When C₂GeSi (R3m, #160) is calculated with r2SCAN+rVV10, the unit cell volume (hexagonal axes) is 138.7 Å³ and the number of formula units Z is 3.
When ordered In₀.₈Al₀.₂N (I4̄m2, #119) is calculated with PBEsol, the unit cell volume is 286.9 Å³ and the number of atoms in the cell is 20.
When LiInS2 (R-3m) is calculated with PBEsol, the unit cell volume (hexagonal axes, 12 atoms) is 219.8 Å³ and the volume per atom is 18.31 Å³.
We ran HSE06 on the Mg-Zn-Al compound MgZn₂Al₃ (P2/m, #10) and found that its unit cell volume (Z = 1) is 101.4 Å³.
When AlGa₃NP₃ (Amm2, #38) is calculated with PET-OMAD-S (machine-learned potential), the unit cell volume is 279.8 Å³, the number of atoms in the cell is 16 and the volume per atom is 17.49 Å³.
When CoNb₂O₆ (cobalt niobium oxide) (P4₂/mnm, #136) is calculated with HSE06, the unit cell volume is 204.8 Å³ and the number of formula units Z is 2.
We ran r²SCAN on AgScV₂Te₄ (silver scandium vanadium telluride) (P2₁/m, #11) and found that its unit cell volume (16 atoms) is 409.1 Å³ and its volume per atom is 25.57 Å³.
When Ba₂F₃N₃Ti₂ (Cm, #8) is calculated with PET-MAD-S 1.6 (machine-learned potential), the unit cell volume (Z = 2) is 289.3 Å³ and the volume per atom is 14.46 Å³.